[r²SCAN] SrBi2O6 [P-31m]: K0 = 83 GPa
[HSE] CaFe₃O₁₂Ti₄ [#204]: calculated E_gap = 2.02 eV
[r²SCAN] Ge₃V₂Zr₃ [#193]: maximum spin moment within an atomic sphere = 1.50 Bohr magnetons, avg. spin splitting (VBM − 1 eV to VBM) = 0.043 eV, mean spin-splitting energy over the first 1 eV of the unoccupied bands = 0.037 eV, maximal spin polarization P of the charge current = 0.0 %, total energy of the lowest non-AM ordering minus that of the lowest AM ordering = 43 meV per magnetic atom
[r2SCAN+rVV10] hexagonal Tm(0001) grown on trigonal Li₂CeN₂(0001) (remark: this method failed a lab check: work of separation): W_sep = 1.72 J/m2
[r²SCAN] Al₂AuCuSe₄ [#121]: EFG tensor eigenvalue Vzz for Cu = -2.39 ×10²¹ V/m², (Vxx − Vyy)/Vzz at the Cu site = 0.00, magnitude of e²qQ/h at the Cu site = 12.7 MHz, maximum copper nuclear quadrupole resonance (NQR) frequency = 6.37 MHz, EFG tensor eigenvalue Vzz for Al = 0.82 ×10²¹ V/m², (Vxx − Vyy)/Vzz at the Al site = 0.00
[r2SCAN with HSE06 band edges] KNaO₅SmTa [#129], F_O center, site 8j at 0.02 0.02 0.67 (remark: further charges may be stable; 4f levels left out): E(1+/0) - E_VBM = 4.38 eV, E_CBM - E(1+/0) = 0.70 eV
[r²SCAN] Nb3Ir4Ga [P4/mmm]: L* value = 80, color coordinate a* = -3, b* = -1, CIELAB chroma = 3
[r²SCAN] B₂Co₃Gd [#191]: imaginary part of the dielectric constant due to interband transitions at 3 eV = 13, imaginary part of the dielectric constant due to interband transitions at 5 eV = 9.0